NaTa$_{12}$Nb$_4$W$_5$Se$_2$ [P4/mmm, no. 123] was studied in r2SCAN meta-GGA, where its Wulff-shape surface energy Σγ_hkl A$_{hkl}$/ΣA_hkl equals 0.78 J/m^2, its largest {hkl} Wulff area fraction equals 77 %, its equilibrium morphology flatness equals 6.51, its elongation of the equilibrium crystal shape equals 1, its sphericity (Wulff construction) equals 0.54 and its formation energy ΔE$_f$ for a 5 nm crystallite equals -0.020 eV atom⁻¹.
AgCd$_2$AlTe$_4$ [I$\bar{4}$2m, no. 121] was studied in r²SCAN+rVV10, where its Wulff-shape surface energy Σγ_hkl A$_{hkl}$/ΣA_hkl equals 0.42 J/m^2, its largest {hkl} Wulff area fraction equals 44 %, its equilibrium morphology flatness equals 1, its elongation of the equilibrium crystal shape equals 1, its sphericity (Wulff construction) equals 0.94 and its formation energy ΔE$_f$ for a 5 nm crystallite equals -0.348 eV atom⁻¹.